First-principles data

LaAgGa2Al4 (P4/mmm) was studied in r²SCAN, where its Fermi velocity vF (rms) equals 0.64 ×10⁶ m/s, its logarithmic average phonon frequency ω_log equals 14 meV, its ħω̄_2 equals 20 meV, its electron-phonon coupling constant λ times mean square phonon energy equals 150 meV², its phonon energy at 50% of the integrated e-ph coupling strength λ equals 12 meV and its ħω_max equals 41 meV. Within PBEsol + SOC, La3Ir2B2N3 (I4/mmm) is found to have a Fermi velocity vF (rms) of 0.43 ×10⁶ m/s, a logarithmic average phonon frequency ω_log of 25 meV, a ħω̄_2 of 40 meV, an electron-phonon coupling constant λ times mean square phonon energy of 590 meV², a phonon energy at 50% of the integrated e-ph coupling strength λ of 21 meV and a ħω_max of 120 meV. Within r²SCAN, Ti3SiC (Cmcm) is found to have a Fermi velocity vF (rms) of 0.35 ×10⁶ m/s, a logarithmic average phonon frequency ω_log of 30 meV, a ħω̄_2 of 37 meV, an electron-phonon coupling constant λ times mean square phonon energy of 540 meV², a phonon energy at 50% of the integrated e-ph coupling strength λ of 30 meV and a ħω_max of 80 meV. YHfPd4Al2 (P-6m2) was studied in PBEsol + SOC, where its Fermi velocity vF (rms) equals 0.49 ×10⁶ m/s, its logarithmic average phonon frequency ω_log equals 14 meV, its ħω̄_2 equals 18 meV, its electron-phonon coupling constant λ times mean square phonon energy equals 120 meV², its phonon energy at 50% of the integrated e-ph coupling strength λ equals 15 meV and its ħω_max equals 39 meV. praseodymium monosilicide (PrSi) (Pnma) was studied in r²SCAN, where its Fermi velocity vF (rms) equals 0.39 ×10⁶ m/s, its logarithmic average phonon frequency ω_log equals 16 meV, its ħω̄_2 equals 21 meV, its electron-phonon coupling constant λ times mean square phonon energy equals 170 meV², its phonon energy at 50% of the integrated e-ph coupling strength λ equals 14 meV and its ħω_max equals 39 meV. rhombohedral trinickel carbide was studied in r²SCAN, where its Fermi velocity vF (rms) equals 0.27 ×10⁶ m/s, its logarithmic average phonon frequency ω_log equals 20 meV, its ħω̄_2 equals 31 meV, its electron-phonon coupling constant λ times mean square phonon energy equals 340 meV², its phonon energy at 50% of the integrated e-ph coupling strength λ equals 18 meV and its ħω_max equals 87 meV. Within r²SCAN, CaMgGa (P-62m) is found to have a Fermi velocity vF (rms) of 0.52 ×10⁶ m/s, a logarithmic average phonon frequency ω_log of 14 meV, a ħω̄_2 of 18 meV, an electron-phonon coupling constant λ times mean square phonon energy of 110 meV², a phonon energy at 50% of the integrated e-ph coupling strength λ of 15 meV and a ħω_max of 32 meV. Within PBEsol + SOC, Ta2Co (I4/mcm) is found to have a Fermi velocity vF (rms) of 0.29 ×10⁶ m/s, a logarithmic average phonon frequency ω_log of 16 meV, a ħω̄_2 of 19 meV, an electron-phonon coupling constant λ times mean square phonon energy of 170 meV², a phonon energy at 50% of the integrated e-ph coupling strength λ of 14 meV and a ħω_max of 41 meV.